Computed values

MN15-L predicts that ScInGa2N4 (P2/m) (+3% uniaxial strain along [001]) has a calculated smallest direct gap of 1.573 eV.
AM05 predicts that Li2HgGeS3Se (Cm) has a calculated smallest direct gap of 1.467 eV.